Computed values

The (100) surface of Hf2WSi2 in P4/mbm (16.5 Å film) was studied in HSE, where its mean density of states in a window of roughly ±0.2 eV centred on E_F equals 0.472 states/eV per atom. Within DFT-LDA, gamma-TiCu ([001], [100] shear strain component = +0.75%) is found to have a mean density of states in a window of roughly ±0.2 eV centred on E_F of 0.583 states/eV per atom, an average Fermi velocity of 4.045 10⁵ m/s, an E_strain of 0.240 meV per atom and a shear stress component of 0.754 GPa. Sr2Pd2GeSi in P4mm, no. 99 was studied in r²SCAN, where its mean density of states in a window of roughly ±0.2 eV centred on E_F equals 0.664 states/eV per atom. ReMoPBi3 in Cm, no. 8 was studied in HISS, where its mean density of states in a window of roughly ±0.2 eV centred on E_F equals 0.460 states/eV per atom. MoSe2 in P-3m1, no. 164 (using the NbSe2 cell parameters) was studied in vdW-DF-C09, where its mean density of states in a window of roughly ±0.2 eV centred on E_F equals 0.562 states/eV per atom and its average Fermi velocity equals 3.027 10⁵ m/s. C40 TiSi2 in P6222, no. 180 was studied in GGA-PBEsol, where its mean density of states in a window of roughly ±0.2 eV centred on E_F equals 0.398 states/eV per atom. Within MS1, MgLa3Ru in Pm-3m (+1% biaxial strain in the (001) plane) is found to have a mean density of states in a window of roughly ±0.2 eV centred on E_F of 0.919 states/eV per atom, an E_strain of 1.340 meV per atom and a mean in-plane stress (negative in compression) of 0.806 GPa. Within HSE, a (100)-oriented surface of Cu7GaSi2 in I4/mmm, no. 139 (7.9 Å thick film) is found to have a mean density of states in a window of roughly ±0.2 eV centred on E_F of 0.276 states/eV per atom. Ru3Ga in I4/mmm, no. 139 was studied in DFT-LDA, where its mean density of states in a window of roughly ±0.2 eV centred on E_F equals 1.135 states/eV per atom and its average Fermi velocity equals 3.606 10⁵ m/s. TiBi2Sb in Cmc21 (on the lattice of HfBi2Sb) was studied in GGA-PBEsol, where its mean density of states in a window of roughly ±0.2 eV centred on E_F equals 0.601 states/eV per atom, its G_H equals 29.90 GPa, its Young's modulus (Voigt–Reuss–Hill average) equals 75.64 GPa, its ν_H equals 0.265, its polycrystalline P-wave velocity equals 3.151 km s⁻¹ and its transverse wave speed c_T in a polycrystalline solid equals 1.782 km s⁻¹. Within MS-B86bl, In2AlSe4 in I-4, no. 82 is found to have a mean density of states in a window of roughly ±0.2 eV centred on E_F of 0.341 states/eV per atom. MnCrP2 in P63/mmc, no. 194 was studied in HSE, where its mean density of states in a window of roughly ±0.2 eV centred on E_F equals 0.335 states/eV per atom, its degree of spin polarisation around E_F equals 90.03 % and its largest on-site spin moment equals 4.101 μB. HfSn3Zr4O2 in Fmmm, no. 69 was studied in mBEEF, where its mean density of states in a window of roughly ±0.2 eV centred on E_F equals 0.481 states/eV per atom. Within LAK, Ti2TaGe in Fm-3m, no. 225 is found to have a mean density of states in a window of roughly ±0.2 eV centred on E_F of 0.714 states/eV per atom and an average Fermi velocity of 3.529 10⁵ m/s. Within r²SCAN, Al4N2AsSb in P3m1, no. 156 (at a pressure of 10 GPa) is found to have a mean density of states in a window of roughly ±0.2 eV centred on E_F of 0.243 states/eV per atom. Pt2Al3 in P-3m1, no. 164 was studied in GGA-PBEsol, where its mean density of states in a window of roughly ±0.2 eV centred on E_F equals 0.173 states/eV per atom, its G_H equals 82.17 GPa, its Young's modulus (Voigt–Reuss–Hill average) equals 211.8 GPa, its elastic modulus C11 equals 265.6 GPa, its elastic modulus C12 equals 116.3 GPa and its elastic modulus C13 equals 107.0 GPa. Within mTASK, V3Co in Pm-3n (+2% biaxial strain in the (110) plane) (remark: doubtful: the run may have ended in a false, metastable or unconverged electronic or spin state) is found to have a mean density of states in a window of roughly ±0.2 eV centred on E_F of 0.607 states/eV per atom. Within HSE, a (100)-oriented surface of CoAgCu in C2/m, no. 12 (11.9 Å thick film) is found to have a mean density of states in a window of roughly ±0.2 eV centred on E_F of 0.255 states/eV per atom and a degree of spin polarisation around E_F of -19.39 %. Within DFT-LDA, Hf2O3 in C2/m, no. 12 is found to have a mean density of states in a window of roughly ±0.2 eV centred on E_F of 0.349 states/eV per atom. Within GGA-PBEsol, Mn2FeAs in F-43m is found to have a mean density of states in a window of roughly ±0.2 eV centred on E_F of 0.779 states/eV per atom, an average Fermi velocity of 1.674 10⁵ m/s, a degree of spin polarisation around E_F of 96.82 % and a largest on-site spin moment of 2.626 μB. Mn2OsAl3 in P4/mmm, no. 123 was studied in DFT-LDA, where its mean density of states in a window of roughly ±0.2 eV centred on E_F equals 0.926 states/eV per atom, its degree of spin polarisation around E_F equals -64.15 % and its largest on-site spin moment equals 1.891 μB. Within DFT-LDA, Pt4In3Tl in Fmmm, no. 69 is found to have a mean density of states in a window of roughly ±0.2 eV centred on E_F of 0.390 states/eV per atom. MgFePd6 in P4/mmm, no. 123 (+2% biaxial strain parallel to (001)) was studied in r²SCAN, where its mean density of states in a window of roughly ±0.2 eV centred on E_F equals 0.744 states/eV per atom, its degree of spin polarisation around E_F equals -26.78 % and its largest on-site spin moment equals 3.461 μB. Within DFT-LDA, Ca2BiI in P4/mmm, no. 123 is found to have a mean density of states in a window of roughly ±0.2 eV centred on E_F of 0.122 states/eV per atom. Within GGA-PBEsol, Ag4Mg5Tl in P4/mmm, no. 123 is found to have a mean density of states in a window of roughly ±0.2 eV centred on E_F of 0.286 states/eV per atom. The (010) surface of Pd2Au3Sn2 in C2/m (8.7 Å film) was studied in HSE (remark: doubtful), where its mean density of states in a window of roughly ±0.2 eV centred on E_F equals 0.261 states/eV per atom. GeSi6C in Amm2 (-0.75% uniaxial strain along [001]) was studied in MVS, where its mean density of states in a window of roughly ±0.2 eV centred on E_F equals 0.056 states/eV per atom. Ag2GeTe3 in Imm2, no. 44 was studied in MS-B86bl, where its mean density of states in a window of roughly ±0.2 eV centred on E_F equals 0.190 states/eV per atom. BaPtZnIn in R3m, no. 160 was studied in GGA-PBEsol, where its mean density of states in a window of roughly ±0.2 eV centred on E_F equals 0.501 states/eV per atom, its average Fermi velocity equals 4.784 10⁵ m/s, its G_H equals 18.19 GPa, its Young's modulus (Voigt–Reuss–Hill average) equals 49.23 GPa, its elastic modulus C11 equals 103.3 GPa and its elastic modulus C12 equals 56.55 GPa. CaZrIr2 in P4/mmm was studied in r²SCAN, where its mean density of states in a window of roughly ±0.2 eV centred on E_F equals 0.301 states/eV per atom and its average Fermi velocity equals 7.905 10⁵ m/s. RuFe2Al3 in P4/mmm, no. 123 was studied in GGA-PBEsol, where its mean density of states in a window of roughly ±0.2 eV centred on E_F equals 0.944 states/eV per atom, its degree of spin polarisation around E_F equals -51.26 % and its largest on-site spin moment equals 0.774 μB. RuIrNi3Al5 in P4mm, no. 99 (+3% biaxial strain parallel to (001)) was studied in SCAN, where its mean density of states in a window of roughly ±0.2 eV centred on E_F equals 0.293 states/eV per atom.